formula; space group; theory; magnetic polarization J [T]
Ba3Np2VO9; #9; r2SCAN+U; 0.050
Na2CoSi4O10; #2; r2SCAN+U; 0.16
CsLiUCl5; #15; r2SCAN+U; 0.13
NaPuWO4(SeO4); I-4; r2SCAN+U; 0.37